{"formula": "amorphous Sb33S36Te31", "xc": "r²SCAN+rVV10", "remark": "a learned potential made the glass; this method failed its lab check; its conductivities tend to be low", "harmonic Allen-Feldman heat conductivity at 300 K [W/mK]": 0.165, "thermal diffusivity coefficient at 300 K [mm²/s]": 0.129}
{"formula": "K₃UNb₂O₉", "sg": "P3̄m1", "xc": "r²SCAN+U", "EFG Vzz (Nb) [×10²¹ V/m²]": 0.64, "EFG asymmetry (Nb)": 0.00, "Nb NQCC (absolute value) [MHz]": 4.99, "highest Nb NQR frequency [MHz]": 0.831}
{"formula": "LaNiRhSi₂", "sg": "P4/nmm", "xc": "r²SCAN", "elastic shear modulus [GPa]": 83.7, "Young modulus [GPa]": 209, "lateral contraction ratio ν": 0.25, "density [g/cc]": 7.10, "bulk modulus under hydrostatic loading [GPa]": 138, "universal anisotropy index (5G_V/GR + KV/KR − 6)": 0.22}
{"formula": "Mg₂Fe₃Ge₄", "sg": "Fmmm", "xc": "r²SCAN", "mean Bader effective charge QB of Mg [e]": 1.61, "mean Bader effective charge QB of Fe [e]": -0.29, "mean Bader effective charge QB of Ge [e]": -0.59}
{"formula": "vanadium(IV) oxide", "sg": "C2/c", "xc": "r²SCAN+U shifted to the HSE06 gap", "calculated absorption onset relative to the band gap [eV]": 0.29, "direct absorption onset at α = 10 μm⁻¹ [eV]": 2.34, "direct-transition absorption coefficient α(589 nm) [per μm]": 0.00, "maximum theoretical PV efficiency for a 0.5-micrometer-thick absorber (direct absorption only) [%]": 15.0}
{"formula": "BaHfN₂", "sg": "P4/nmm", "case": "S(N) defect, multiplicity 2, Wyckoff letter c, fractional position 0.25, 0.25, 0.68", "xc": "r²SCAN with HSE06 band edges", "remark": "further charges may be stable", "(1+/0) CTL above the VBM [eV]": 2.28, "(1+/0) CTL below the CBM [eV]": 0.01}
{"formula": "Ba₄MnGa₂S₆F₄", "sg": "Cmce", "xc": "r²SCAN", "B/G": 1.96, "longitudinal elastic wave velocity (vl) [km s⁻¹]": 4.43, "speed of sound (transverse waves) [km s⁻¹]": 2.44, "average acoustic velocity [km s⁻¹]": 2.72, "Debye temp. [K]": 290, "minimum phonon thermal conductivity [W/mK]": 0.66}
{"formula": "CeAlSi₂", "sg": "P3̄m1", "xc": "r²SCAN", "formation energy per atom [eV/atom]": -0.5}
{"formula": "21R-carborundum", "case": "Se(Si) defect (site 1 of 7), 14.3% Se doping", "xc": "DSH", "remark": "doubtful", "calculated max. energy gap near EF [eV]": 0.315, "total spin magnetic moment of the cell [Bohr magnetons]": 0.480, "max. atomic spin moment ms [Bohr magnetons]": 0.430, "measured": "undoped SiC (21R, R3m): band gap = 2.86 eV (exciton energy gap, at 4.2 or 6 K)"}
{"formula": "AlGa3N3As", "sg": "Cm", "xc": "HSE06", "average DOS within approximately ±0.2 eV of the Fermi level [states/eV per atom]": 0.037}
{"formula": "Sr2GaNbO6", "sg": "I4/m", "case": "Si on Ga's site, in the growth that favours it most", "xc": "r²SCAN with HSE06 band edges", "remark": "further charges may be stable", "defect formation energy of the +1 charge state for EF at the valence band edge [eV]": -2.54, "defect formation energy of the 0 charge state for EF at the valence band edge [eV]": 1.67}
{"formula": "La₆WO₁₂", "sg": "R3̄", "case": "temperature: 300 K", "xc": "r²SCAN", "κL,a [W/mK]": 3.2, "phonon thermal conductivity along b [W/mK]": 3.2, "κ_lat (c axis) [W/mK]": 4.0}
{"formula": "hexagonal AlN(112̄0)/rhombohedral KDyS₂(101̄4) stack", "xc": "r²SCAN+rVV10 with HSE06 band edges", "remark": "4f levels left out", "VBO (AlN relative to KDyS₂) [eV]": -0.56, "CBO (AlN relative to KDyS₂) [eV]": 1.92}
{"formula": "KAgHfCl₆", "sg": "P3̄1c", "xc": "r²SCAN+rVV10", "effective mass of conduction electrons within the a–b plane [m0]": 3.5}
{"formula": "Ca₃MoO₆", "sg": "C2/m", "xc": "r²SCAN", "B/G": 2.34, "longitudinal elastic wave velocity (vl) [km s⁻¹]": 7.10, "speed of sound (transverse waves) [km s⁻¹]": 3.70, "average acoustic velocity [km s⁻¹]": 4.14, "Debye temp. [K]": 525, "minimum phonon thermal conductivity [W/mK]": 1.5}
{"formula": "K₂Cd₂PuTe₄", "sg": "C2/m", "xc": "r²SCAN+rVV10", "Bader volume averaged over K sites [Å³]": 23.5, "Bader volume averaged over Cd sites [Å³]": 22.8, "Bader volume averaged over Pu sites [Å³]": 24.4, "Bader volume averaged over Te sites [Å³]": 47.9}
{"formula": "C₁₁H₁₀N₄", "sg": "P1̄", "xc": "r²SCAN+rVV10", "Bader volume averaged over C sites [Å³]": 9.9, "Bader volume averaged over H sites [Å³]": 6.2, "Bader volume averaged over N sites [Å³]": 13.1}
{"formula": "ordered Na₀.₅Li₀.₅NbS₂", "sg": "P3̄m1", "xc": "PBEsol", "formation energy per atom [eV/atom]": -1.4}
{"formula": "Ca₂RuZn₂", "sg": "Immm", "xc": "r²SCAN", "Ca 3d partial density of states at the Fermi level per eV per Ca atom": 0.33, "Ru 4d partial density of states at the Fermi level per eV per Ru atom": 0.97, "Zn 3d partial density of states at the Fermi level per eV per Zn atom": 0.018}
{"formula": "amorphous SnO2", "case": "Cu on Sn's site", "xc": "HSE06", "remark": "this method failed its lab check; a learned potential made the glass; only 3 of 6 sites gave a value; often metastable", "std. dev. of the -2/-3 charge transition level (above VBM, over sites) [eV]": 0.16}
{"formula": "Ti2ZrMoSeS7", "sg": "Cm", "xc": "r²SCAN", "remark": "doubtful: it includes the strain energy of another functional's geometry", "enthalpy of mixing ΔH_mix from the C2/m end members Ti₂ZrMoSe₈ and Ti₂ZrMoS₈ [meV/atom]": -1.625}
{"formula": "Mg2PdAg", "sg": "Fm-3m", "xc": "r²SCAN", "volume-normalised absorption cross-section of a small spherical particle in water over 400–700 nm [μm²/μm³]": 28, "volume-normalised absorption cross-section of a small spherical particle in water over 700–1350 nm [μm²/μm³]": 0.83}
{"formula": "CuTi₂O₅", "sg": "C2/c", "xc": "r²SCAN", "distance to the convex hull [meV/atom]": 62, "crystal binding energy relative to isolated atoms [eV/atom]": 6.06, "density [g/cc]": 4.71}
{"formula": "GaAl₂N₃", "sg": "Cm", "case": "V(Al) defect, Wyckoff site 2a, (x, y, z) = (0.39, 0, 0.28), atomic chemical potentials minimizing the defect formation energy", "xc": "r²SCAN with HSE06 band edges", "formation energy (EF = Eg/2) [eV]": 6.63}